DFT results

Within r²SCAN+rVV10, C10H4I2O3 (space group P-1, No. 2) is found to have a ΔE_f of -0.1 eV per atom. Within DFT-r2SCAN, LaIrAl5 (space group P4/mmm, No. 123) is found to have a ΔE_f of -0.6 eV per atom. Within r²SCAN+rVV10, KCu2HfBr8 (space group P-1, No. 2) is found to have a ΔE_f of -1.1 eV per atom. Hf6AuGa (space group Pm-3) was studied in DFT-r2SCAN, where its ΔE_f equals -0.3 eV per atom. Within DFT-r2SCAN, Li6PuO6 (space group R-3m, No. 166) is found to have a ΔE_f of -2.3 eV per atom. Within rev-vdW-DF2, IrAsS (space group Pca21, No. 29) (remark: doubtful: it includes the strain energy of another functional's geometry) is found to have a ΔE_f of -0.6 eV per atom. Ca3Al2Si2 (space group Immm, No. 71) was studied in DFT-r2SCAN, where its ΔE_f equals -0.5 eV per atom. Within DFT-r2SCAN, Cu4ZrTe4 (space group P-43m) is found to have a ΔE_f of -0.4 eV per atom. PdPt2BiTe (space group P21/m, No. 11) was studied in WC (remark: doubtful: it includes the strain energy of another functional's geometry), where its ΔE_f equals -0.2 eV per atom. BaCa3Au6Cu2 (space group R3m, No. 160) was studied in r²SCAN+rVV10, where its ΔE_f equals -0.5 eV per atom. silica (SiO2) (space group C222, No. 21) was studied in DFT-r2SCAN, where its ΔE_f equals -3.0 eV per atom. Experiment gives SiO2 (alpha, P3121) a formation enthalpy of -910.94 kJ/mol (298 K). Within r²SCAN+D4, MnP-type palladium monogermanide is found to have a ΔE_f of -0.4 eV per atom. Ba5Ga6 (space group P-6m2) was studied in rev-vdW-DF2 (remark: doubtful: it includes the strain energy of another functional's geometry), where its ΔE_f equals -0.5 eV per atom. BiMnInO6 (space group P-31c) was studied in r²SCAN+U, where its ΔE_f equals -1.5 eV per atom. Within r²SCAN+rVV10, InAlSb2 (space group P-4m2) is found to have a ΔE_f of -0.2 eV per atom. Within DFT-r2SCAN, Y2Zn3Ge (space group Fmmm) is found to have a ΔE_f of -0.6 eV per atom. IrPtZn5 (space group P4/mmm) was studied in DFT-r2SCAN, where its ΔE_f equals -0.3 eV per atom. Be4HfN4 (space group P-3m1) was studied in r²SCANh, where its ΔE_f equals -1.2 eV per atom. Within r²SCAN+rVV10, La3Te2S (space group C2/m, No. 12) is found to have a ΔE_f of -2.0 eV per atom. Ca2PbGe2 (space group P4/mbm, No. 127) was studied in DFT-r2SCAN, where its ΔE_f equals -0.6 eV per atom. Within mBEEF, Ta2IrCo3Ni2 (space group Cmmm, No. 65) (remark: doubtful: it includes the strain energy of another functional's geometry) is found to have a ΔE_f of -0.3 eV per atom. Within DFT-PBEsol, MgZr2H6 (space group P-3m1, No. 164) is found to have a ΔE_f of -0.5 eV per atom. BaCaZn2Ge2 (space group P-3m1) was studied in DFT-HSE06 (remark: doubtful: it includes the strain energy of another functional's geometry), where its ΔE_f equals -0.6 eV per atom. As2S9 (space group R32, No. 155) was studied in r²SCAN+rVV10, where its ΔE_f equals 0.0 eV per atom.